Computed values

r2SCAN predicts that AgCu2Ru5 [Cm] has an average distance from the Ru site to its first coordination shell of 2.704 Å.